DFT results

compound	symmetry	expt.	method	result
Ag8ZnAl2	C2/m	-	r2SCAN	energy above hull 29 meV/atom; cohesive energy 2.91 eV/atom; states at Fermi level 0.24 per eV per atom; unenhanced Sommerfeld coefficient 6.3 mJ/(mol K²); density 8.97 g/cm³
NiIrO4	Cmmm	-	r2SCAN	energy above hull 3 meV/atom; cohesive energy 4.82 eV/atom; states at Fermi level 0.26 per eV per atom; unenhanced Sommerfeld coefficient 3.66 mJ/(mol K²); density 8.59 g/cm³; formation energy with spin-orbit coupling -0.982 eV/atom
Y2UN3	Immm	-	r2SCAN	energy above hull 13 meV/atom; cohesive energy 6.50 eV/atom; states at Fermi level 0.32 per eV per atom; unenhanced Sommerfeld coefficient 4.56 mJ/(mol K²); density 8.64 g/cm³; formation energy with spin-orbit coupling -1.833 eV/atom
VMoPt2	Cmmm	-	r2SCAN	energy above hull 46 meV/atom; cohesive energy 5.88 eV/atom; states at Fermi level 0.77 per eV per atom; unenhanced Sommerfeld coefficient 7.32 mJ/(mol K²); density 15.12 g/cm³; formation energy with spin-orbit coupling -0.463 eV/atom
La4PdAl12	Im-3m	-	r2SCAN	energy above hull 79 meV/atom; cohesive energy 4.19 eV/atom; states at Fermi level 0.25 per eV per atom; unenhanced Sommerfeld coefficient 9.9 mJ/(mol K²); density 4.59 g/cm³
LaMgPd2	Pmmn	-	r2SCAN	energy above hull 39 meV/atom; cohesive energy 4.20 eV/atom; states at Fermi level 0.43 per eV per atom; unenhanced Sommerfeld coefficient 4.04 mJ/(mol K²); density 7.14 g/cm³
BaSrZn5	Pnma	-	r2SCAN	energy above hull 13 meV/atom; cohesive energy 1.83 eV/atom; states at Fermi level 0.41 per eV per atom; unenhanced Sommerfeld coefficient 6.79 mJ/(mol K²); density 5.66 g/cm³
PuBrF	P4/nmm	-	r2SCAN+U	energy above hull 0.0 meV/atom; states at Fermi level 0.15 per eV per atom; unenhanced Sommerfeld coefficient 1.05 mJ/(mol K²); density 8.76 g/cm³
Ca8Ag2Ga	Cm	-	r2SCAN	energy above hull 84 meV/atom; cohesive energy 2.46 eV/atom; states at Fermi level 0.59 per eV per atom; unenhanced Sommerfeld coefficient 15.2 mJ/(mol K²); density 2.68 g/cm³
Ca3UZr2P6	C2/m	-	r2SCAN	energy above hull 0.0 meV/atom; cohesive energy 5.06 eV/atom; states at Fermi level 0.26 per eV per atom; unenhanced Sommerfeld coefficient 7.3 mJ/(mol K²); density 4.55 g/cm³; formation energy with spin-orbit coupling -1.453 eV/atom
HfIr	Cmcm	HfIr (phase not stated): formation enthalpy = -196.1 kJ/mol (crystal structure not reported)	r2SCAN	energy above hull 0.0 meV/atom; cohesive energy 7.80 eV/atom; states at Fermi level 0.31 per eV per atom; unenhanced Sommerfeld coefficient 1.46 mJ/(mol K²); density 17.26 g/cm³; formation energy with spin-orbit coupling -1.051 eV/atom
La2IrPdSi4	Amm2	-	r2SCAN	energy above hull 17 meV/atom; cohesive energy 5.68 eV/atom; states at Fermi level 0.43 per eV per atom; unenhanced Sommerfeld coefficient 8.00 mJ/(mol K²); density 7.30 g/cm³; formation energy with spin-orbit coupling -0.957 eV/atom
Ba2Ni2Ge	R-3m	-	r2SCAN+rVV10	energy above hull 95 meV/atom; cohesive energy 3.97 eV/atom; states at Fermi level 0.58 per eV per atom; unenhanced Sommerfeld coefficient 6.85 mJ/(mol K²); density 5.65 g/cm³
CaScAg6	C2/m	-	r2SCAN	energy above hull 67 meV/atom; cohesive energy 3.08 eV/atom; states at Fermi level 0.47 per eV per atom; unenhanced Sommerfeld coefficient 8.80 mJ/(mol K²); density 7.94 g/cm³
Zr5NiSb9	P4/n	-	r2SCAN	energy above hull 28 meV/atom; cohesive energy 4.37 eV/atom; states at Fermi level 0.39 per eV per atom; unenhanced Sommerfeld coefficient 13.8 mJ/(mol K²); density 7.72 g/cm³; formation energy with spin-orbit coupling -0.638 eV/atom
Nb2VRu	P4/mmm	-	r2SCAN	energy above hull 25 meV/atom; cohesive energy 6.21 eV/atom; states at Fermi level 0.56 per eV per atom; unenhanced Sommerfeld coefficient 5.24 mJ/(mol K²); density 8.96 g/cm³
Ca5Pa3N8	R-3m	-	r2SCAN	energy above hull 43 meV/atom; cohesive energy 5.88 eV/atom; states at Fermi level 0.47 per eV per atom; unenhanced Sommerfeld coefficient 17.6 mJ/(mol K²); density 6.80 g/cm³; formation energy with spin-orbit coupling -1.659 eV/atom
Hf2Ti4In2N	I4/mmm	-	r2SCAN	energy above hull 54 meV/atom; cohesive energy 5.15 eV/atom; states at Fermi level 0.74 per eV per atom; unenhanced Sommerfeld coefficient 15.57 mJ/(mol K²); density 8.38 g/cm³; formation energy with spin-orbit coupling -0.596 eV/atom
K3Ag2HgF9	C2/m	-	r2SCAN	energy above hull 27 meV/atom; cohesive energy 3.17 eV/atom; states at Fermi level 0.09 per eV per atom; unenhanced Sommerfeld coefficient 3.0 mJ/(mol K²); density 4.70 g/cm³; formation energy with spin-orbit coupling -2.060 eV/atom
Cs2Mg3AcF12	R-3m	-	r2SCAN	energy above hull 61 meV/atom; cohesive energy 4.69 eV/atom; states at Fermi level 0.59 per eV per atom; unenhanced Sommerfeld coefficient 24.8 mJ/(mol K²); density 4.55 g/cm³; formation energy with spin-orbit coupling -3.549 eV/atom
Rb3Co2Br8	R-3m	-	r2SCAN+U+rVV10	energy above hull 68 meV/atom; states at Fermi level 0.58 per eV per atom; unenhanced Sommerfeld coefficient 17.8 mJ/(mol K²); density 3.87 g/cm³
Cu2ZnNiTe4	I-42m	-	r2SCAN+rVV10	energy above hull 115 meV/atom; cohesive energy 3.24 eV/atom; states at Fermi level 0.65 per eV per atom; unenhanced Sommerfeld coefficient 12.16 mJ/(mol K²); density 6.32 g/cm³; formation energy with spin-orbit coupling -0.131 eV/atom
PtAu2Sn2Ge2	C2/m	-	r2SCAN	energy above hull 58 meV/atom; cohesive energy 3.99 eV/atom; states at Fermi level 0.32 per eV per atom; unenhanced Sommerfeld coefficient 5.25 mJ/(mol K²); density 11.13 g/cm³; formation energy with spin-orbit coupling -0.161 eV/atom
C15 CsBi2	-	-	r2SCAN+rVV10	energy above hull 0.0 meV/atom; cohesive energy 2.36 eV/atom; states at Fermi level 0.43 per eV per atom; unenhanced Sommerfeld coefficient 3.03 mJ/(mol K²); density 8.05 g/cm³
Ca3Fe2Ni4	C2/m	-	r2SCAN	energy above hull 87 meV/atom; cohesive energy 3.82 eV/atom; states at Fermi level 0.61 per eV per atom; unenhanced Sommerfeld coefficient 13.05 mJ/(mol K²); density 4.77 g/cm³
Mg2Ag5Au	Pbam	-	r2SCAN	energy above hull 25 meV/atom; cohesive energy 2.84 eV/atom; states at Fermi level 0.30 per eV per atom; unenhanced Sommerfeld coefficient 5.60 mJ/(mol K²); density 9.35 g/cm³; formation energy with spin-orbit coupling -0.195 eV/atom
SrMgAu2Ge2	P-3m1	-	r2SCAN	energy above hull 39 meV/atom; cohesive energy 3.57 eV/atom; states at Fermi level 0.35 per eV per atom; unenhanced Sommerfeld coefficient 4.92 mJ/(mol K²); density 8.51 g/cm³; formation energy with spin-orbit coupling -0.564 eV/atom
CaPd6Sn4	P-6m2	-	r2SCAN	energy above hull 6 meV/atom; cohesive energy 4.22 eV/atom; states at Fermi level 0.30 per eV per atom; unenhanced Sommerfeld coefficient 7.8 mJ/(mol K²); density 9.05 g/cm³; formation energy with spin-orbit coupling -0.608 eV/atom
AgNiF4	Cmmm	-	r2SCAN+U	energy above hull 68 meV/atom; states at Fermi level 0.18 per eV per atom; unenhanced Sommerfeld coefficient 2.58 mJ/(mol K²); density 5.25 g/cm³
Ca3Pt4Si2	C2/m	-	r2SCAN	energy above hull 69 meV/atom; cohesive energy 5.27 eV/atom; states at Fermi level 0.49 per eV per atom; unenhanced Sommerfeld coefficient 10.44 mJ/(mol K²); density 8.89 g/cm³; formation energy with spin-orbit coupling -0.985 eV/atom
CuZnGa	Pnma	-	r2SCAN	energy above hull 42 meV/atom; cohesive energy 2.80 eV/atom; states at Fermi level 0.27 per eV per atom; unenhanced Sommerfeld coefficient 1.95 mJ/(mol K²); density 7.36 g/cm³
SrCaPdGa	Amm2	-	r2SCAN	energy above hull 46 meV/atom; cohesive energy 3.29 eV/atom; states at Fermi level 0.57 per eV per atom; unenhanced Sommerfeld coefficient 5.36 mJ/(mol K²); density 4.56 g/cm³